Q: What does WC give for zinc-blende BeO (remark: doubtful: it includes the strain energy of another functional's geometry)?
A: The structural energy difference relative to the P42/mnm form is -12.22 meV per atom.